PET-OMAD-S+D3(BJ) (machine-learned potential) gives In4NAs2Sb (I-42m, tetragonal) (at 0.5 GPa) a min. optical phonon freq. at Γ (imag. as negative) of 46.38 cm-1. r2SCAN predicts that ZrMoGe(210) (Pnma, orthorhombic) has a workfunction of 4.3 eV. r2SCAN gives SrPt2ZnAl (I-4m2, tetragonal) a hyperbolic bandwidth of 0.00 eV and an average imaginary part of the interband relative permittivity (800–2500 nm) of 29. r2SCAN predicts that RbNa2BO3 (Pmmn, orthorhombic) has a magnitude of e²qQ/h at the Na site of 2.09 MHz, a max. NQR freq. (Na) of 1.11 MHz, an electric field gradient Vzz at B of 2.65 ×10²¹ V/m², a quadrupole asymmetry parameter for boron of 0.09, a magnitude of e²qQ/h at the B site of 2.60 MHz and a max. NQR freq. (B) of 1.30 MHz. r2SCAN+U predicts that Ni2FeSbO6 (R3, rhombohedral) has a shear modulus G of 92.9 GPa, an E-modulus of 241 GPa, a Poisson ratio of 0.30, a calculated density of 6.20 g/cm³, a bulk modulus of elasticity of 198 GPa and a universal elastic anisotropy (AU) of 0.02. r2SCAN+rVV10 predicts that Cs3ScPu2Se6 (C2/m, monoclinic) has a conduction-band effective mass of 21.00 m0. r2SCAN+rVV10 predicts that Pa2Se4Cl (Ima2, orthorhombic) has a Pa 6d partial density of states at the Fermi level per eV per Pa atom of 0.063, a Pa 5f partial density of states at the Fermi level per eV per Pa atom of 0.75, a Se 4p partial density of states at the Fermi level per eV per Se atom of 0.015 and a Cl 3p partial density of states at the Fermi level per eV per Cl atom of 0.014. r2SCAN predicts that Lu6WO12 (R-3, rhombohedral) has a calculated density of 9.76 g/cm³, an E_hull (compound itself excluded from the hull) of -10 meV per atom and a cohesive energy of 7.18 eV/atom.